Calculated properties

With GGA-PBEsol, we obtain for Pd2PtCo3 (space group C2/m) a volume of the unit cell of 153.6 Å³ and a number of atoms in the cell of 12. With MACE-MPA-0 (machine-learned potential), we obtain for Al4AuMn (space group I422) a volume of the conventional unit cell of 194.2 Å³ and a number of formula units Z of 2.